With GW (G₀W₀@HSE06), we obtain for HgAg2SI2 in Cmc2_1 (start: HSE06) a calculated energy gap of 2.93 eV. Calculations on CaSiTeO6 in P312 with GW (G₀W₀@r²SCAN) yield a calculated energy gap of 6.60 eV. With r²SCAN+U+rVV10, we obtain for MnBiRbCl6 in P-31c a Mn local moment of 4.50 μ_B. With BEEF-vdW, we obtain for a neutral vacant O site (Va_O) (site 7 of 7) in Ta2ThO7 in P-1 (40-atom supercell, elemental reference states) (remark: doubtful: it includes the strain energy of another functional's geometry) a formation energy of 5.10 eV. With HSE, we obtain for InCuY2S4 in Cmcm a calculated energy gap of 1.35 eV. With r²SCAN, we obtain for LiAg2PdCl6 in P1 a Li–Cl nearest-neighbor distance of 2.33 angstrom, a Pd–Cl nearest-neighbor distance of 2.34 angstrom and an Ag–Cl nearest-neighbor distance of 2.51 angstrom. Calculations on Sn2LaGe in P4/mmm with r²SCAN yield a real part of the dielectric function at 633 nm of -15 and an optical dielectric constant (imaginary part, 633 nm) of 21. Calculations on holes in Bi2AlLiRb2 in Ibam with HSE06 with spin–orbit coupling yield a Seebeck coefficient (1e+18 cm⁻³ doping, 300 K) of 436 μV K⁻¹, a Seebeck coefficient (1e+19 cm⁻³ doping, 300 K) of 240 μV K⁻¹ and a Seebeck coefficient (1e+20 cm⁻³ doping, 300 K) of 63 μV K⁻¹. With r²SCAN+rVV10, we obtain for Au2Rb6BrCl3 in C2/m a formation energy relative to the convex hull of 46 meV per atom, a cohesive energy E_c of 3.02 eV per atom, a D_calc of 4.03 g cm⁻³ and a formation energy with SOC of -1.489 eV per atom. Calculations on the cubic YbIn(110)/cubic CoSi(110) interface with r²SCAN+rVV10 yield an interfacial work of separation of 2.35 J/m2, a smallest cross-interface atomic separation of 2.58 angstrom and a contact potential difference Φ(YbIn) − Φ(CoSi) of -1.83 eV. With r²SCAN with HSE06 band edges, we obtain for O on F's site in CsSbF6 in R-3 a zero-phonon line energy E_ZPL for capture of a hole by the defect with charge -1 of 5.13 eV, a structural relaxation energy after a defect of charge -1 captures a hole of 1.49 eV, a ⟨ħω⟩ (h⁺ capture, initial q = -1) of 57 meV, a HR factor S, lower limit (h⁺ capture, charge state -1) of 26.3, a ΔE_b (classical, nonradiative hole capture, q = -1) of 2.21 eV and an E_em (radiative h⁺ capture, initial charge -1) of 3.63 eV. Calculations on the (110) surface plane of BSi2As in I-42d (3.6 Å slab) with HSE yield a calculated E_g^dir of 1.080 eV. With r²SCAN, we obtain for InRhSc in Pnma an interband contribution to ε_2 at 3 eV of 16 and an interband contribution to ε_2 at 5 eV of 7.4. Calculations on Bi2Pb3Te2Se4 in R-3m with HSE06 with spin-orbit coupling yield an E_g (HSE06+SOC) of 0.35 eV, a signed inversion gap at the HSE06 level (positive if normal, negative if inverted) of -0.36 eV and a topologically nontrivial band gap calculated with HSE06 of 0.35 eV. Calculations on PaKI6 in C2/m with r²SCAN+rVV10 yield a calculated energy gap of 1.48 eV. Calculations on CrDyGeO5 in Pbam with r²SCAN+U yield a current spin polarization along the optimal direction of 0.00 %, a maximum altermagnetic spin splitting of 0.00 eV, a mean altermagnetic band splitting of 0.000 eV and an energy gain of the most stable altermagnetic configuration over the lowest non-altermagnetic one of -33.1 meV per magnetic atom. With r²SCAN, we obtain for Mn2CuZn9 in P-1 a plasma frequency of 3.94 eV, a v_F,rms of 4.76 ×10⁵ m/s, a ρλ of 16.3 ×10⁻¹⁶ Ω m², a plasma frequency along the direction where it is lowest of 3.49 eV, a maximum Drude plasma frequency of 4.51 eV and a product of bulk resistivity and mean free path (ρ_0λ) along the optimal axis of 13.0 ×10⁻¹⁶ Ω m². Calculations on CuAu14Ge in Amm2 with r²SCAN yield a DOS near E_F (about ±0.4 eV) of 0.308 states/eV per atom. With r²SCAN+rVV10, we obtain for C4H16N10O6S in P-1 a H–O nearest-neighbor distance of 0.98 angstrom, a H–N nearest-neighbor distance of 1.01 angstrom, a C–N nearest-neighbor distance of 1.31 angstrom and an O–S nearest-neighbor distance of 1.48 angstrom. With r²SCAN+rVV10, we obtain for PbCs2I2Br2 in I4/mmm a splitting of the top two valence bands of 0.75 eV. With r²SCAN, we obtain for In8IrSc2 in P4/mmm a bulk elastic modulus of 77 GPa. Calculations on Fm-3m NdSe(100) on Pm-3m ScF3(100) with r²SCAN+rVV10 with HSE06 band edges (remark: this method failed a lab check: a barrier's change between two metals on one substrate; 4f levels left out) yield a Schottky barrier height for electrons of 0.78 eV and a Schottky barrier height for holes of 8.02 eV. Calculations on FeCrP in Pnma with r²SCAN yield a formation energy relative to the convex hull of 0.0 meV per atom, a cohesive energy E_c of 4.36 eV per atom and a D_calc of 6.71 g cm⁻³. With PBEsol+DMFT at 600 K with a fixed double counting, paramagnetic, we obtain for CrGa4 in Pnnm a DMFT bandgap E_g in the PM phase of 0.0 eV, an instantaneous on-site magnetic moment m_inst (DMFT) of 3.934 μ_B and a local magnetic moment at long times in dynamical mean-field theory of 3.74 μ_B. With PET-OMAD-S (machine-learned potential), we obtain for Hg3CdS3Se in R3m a bulk elastic modulus of 56 GPa. Calculations on AgCuTiS3 in P21/m with r²SCAN yield a splitting of the top two valence bands of 0.52 eV. With r²SCAN, we obtain for Sc6PTe3S2 in C2/m a stiffness matrix element C46 of 17.9 GPa. Calculations on AlInPd2Ba in P4/nmm with r²SCAN yield an electron occupation of the 5p subshell per barium atom of 5.9, a band center ε_5p − E_F of occupied Ba states of -13.43 eV, an electron occupation of the 4d subshell per palladium atom of 9.4, a band center ε_4d − E_F of occupied Pd states of -3.16 eV, an electron occupation of the 5s subshell per indium atom of 1.3 and a band center ε_5s − E_F of occupied In states of -5.35 eV. With r²SCAN, we obtain for Y2PSe in Pmmn an interband contribution to ε_2 at 3 eV of 4.2 and an interband contribution to ε_2 at 5 eV of 8.1. Calculations on Au4CeSi2 in Cmmm with r²SCAN yield an average Bader volume of Ce of 19.9 Å³, an average Bader volume of Au of 20.8 Å³ and an average Bader volume of Si of 14.2 Å³. With r²SCAN+U, we obtain for ScMn3Bi4O12 in C2 a B/G of 1.64, a longitudinal speed of sound of 4.72 km s⁻¹, a speed of sound (transverse waves) of 2.74 km s⁻¹, a mean acoustic wave velocity of 3.04 km s⁻¹, a Debye temperature θ_D of 386 K and a minimum lattice thermal conductivity of 1.0 W/m-K. Calculations on NiTb3Si2 in Pnma with r²SCAN yield a plasma frequency of 1.39 eV, a v_F,rms of 2.07 ×10⁵ m/s, a ρλ of 57.6 ×10⁻¹⁶ Ω m², a plasma frequency along the direction where it is lowest of 1.16 eV, a maximum Drude plasma frequency of 1.73 eV and a product of bulk resistivity and mean free path (ρ_0λ) along the optimal axis of 37.7 ×10⁻¹⁶ Ω m².